| compound | symmetry | system | method | remark | result |
|---|---|---|---|---|---|
| ZrFe3B2 | P6/mmm | - | v2-sregTM | - | density of states within about 0.4 eV of the Fermi level 0.696 states/eV per atom; spin polarisation near the Fermi level -40.07 %; largest spin moment on one atom 1.051 μB |
| ordered Mg0.5Zn1.5YSi2 | Fmmm, No. 69 | - | r2SCAN-L | - | density of states within about 0.4 eV of the Fermi level 0.296 states/eV per atom |
| Nb12O29 | C2/m, No. 12 | -1.6% biaxial strain in the (100) plane | DFT (LDA) | - | density of states within about 0.4 eV of the Fermi level 0.171 states/eV per atom |
| Ga3Mg5Sr2 | Amm2, No. 38 | - | DFT-r2SCAN | - | density of states within about 0.4 eV of the Fermi level 0.481 states/eV per atom; highest zone-centre vibration of the computed cell 270.0 cm⁻¹ |
| Hf3NbMo2N6 | R3 | - | r2SCAN+D3(BJ) | - | density of states within about 0.4 eV of the Fermi level 0.265 states/eV per atom |
| Ni7PdPtFe3 | Pmmm, No. 47 | +5.4% shear strain between [010] and [001] | BEEF-vdW | - | density of states within about 0.4 eV of the Fermi level 0.936 states/eV per atom; spin polarisation near the Fermi level -64.00 %; largest spin moment on one atom 2.986 μB |
| Al2TaTi3C2 | P3m1, No. 156 | Hf_Ti (site 2 of 3), 1 in 12 | DFT-r2SCAN | - | density of states within about 0.4 eV of the Fermi level 0.352 states/eV per atom |
| SnZrHf2Se4S4 | C2/m, No. 12 | - | SOGGA | - | density of states within about 0.4 eV of the Fermi level 0.197 states/eV per atom |
| A15 V3Pd | Pm-3n | Co substituting for V, 1 in 24 | HISS | doubtful: the cell isn't fully relaxed | density of states within about 0.4 eV of the Fermi level 0.632 states/eV per atom |
| IrSn | Cmcm | - | SCAN | - | density of states within about 0.4 eV of the Fermi level 0.421 states/eV per atom |
| Ni4PtCoW6 | Amm2, No. 38 | -4.5% biaxial strain in the (100) plane, other dimensions held | OFR2 | - | density of states within about 0.4 eV of the Fermi level 0.733 states/eV per atom; energy relative to the unstrained cell 138.6 meV/atom; mean in-plane stress, positive in tension -40.81 GPa |
| Hf8VMo | P21/m | 2 + 2 superlattice | DFT-PBEsol | - | density of states within about 0.4 eV of the Fermi level 1.093 states/eV per atom; spin polarisation near the Fermi level -6.97 %; largest spin moment on one atom 1.165 μB |
| VInMgO4 | Imma, No. 74 | Cd_In, 1 in 4 | DFT-r2SCAN | - | density of states within about 0.4 eV of the Fermi level 0.184 states/eV per atom; spin polarisation near the Fermi level 100 %; net spin moment of the cell 6.998 μB; largest spin moment on one atom 1.648 μB |
| CrMo2W | P4mm, No. 99 | Re_W, 1 in 8 | DFT-PBEsol | - | density of states within about 0.4 eV of the Fermi level 0.715 states/eV per atom |